Computed values

Within r²SCAN+rVV10, SrBaO₂ (No. 166) is found to have an E_f of -2.9 eV atom⁻¹.
Within optB88-vdW, a free-standing 2D crystal of NbSe₂ (No. 194) (layer count 1) is found to have a cleaving energy of 0.5 J m⁻².